According to r2SCAN shifted to the HSE06 gap, MoSI in F-43m, no. 216 has a direct absorption at 589 nm of 0.76 per μm and an efficiency of an ideal solar cell 0.5 μm thick by direct absorption of 16.3 %.